## Mn<sub>2</sub>Pd<sub>9</sub>Y in P4/mmm
Meep, on r2SCAN results
wire-grid extinction ratio at 193 nm: 12.0 dB
wire-grid transmittance at 193 nm: 25 %

## Ca5Ge2Bi in I4/mcm
Meep, on r2SCAN results
wire-grid extinction ratio at 193 nm: 10.7 dB
wire-grid transmittance at 193 nm: 24 %